Calculations on Bi2ClIO2 in P4mm, tetragonal with r²SCAN yield a conventional cell volume of 134.7 Å³, a number of atoms in the cell of 6 and a volume per atom of 22.45 Å³. With SevenNet-l3i5 (machine-learned potential), we obtain for H2Li2OS in Pmn2_1, orthorhombic (remark: doubtful: it relaxed to a cell whose proportions differ from the given one's by over 8%) a unit cell volume (12 atoms) of 139.5 Å³. With PET-OMAD-S (machine-learned potential), we obtain for Cu6MgZn in P4/mmm, tetragonal a cell volume V of 98.05 Å³ and a number of formula units Z of 1. Calculations on AgCsS2Zn in Cmme, orthorhombic with HSE06 yield a cell volume V of 547.2 Å³ and a number of atoms in the cell of 20. Calculations on InZr8 in I4/mmm, tetragonal with r2SCAN+rVV10 yield a volume of the unit cell of 409.5 Å³ and a number of formula units Z of 2. With r²SCAN, we obtain for CaEu2O6Sb in P2_1/c, monoclinic a cell volume V (20 atoms) of 273.8 Å³. Calculations on AlPt9Sn2 in P4/mmm, tetragonal with N12 yield a unit cell volume of 187.9 Å³ and a number of formula units Z of 1. Calculations on Sn8S2Se3Te3 in Pmm2 with SevenNet-l3i5 (machine-learned potential) yield a unit cell volume of 470.0 Å³, a number of formula units Z of 1 and a volume per atom of 29.38 Å³.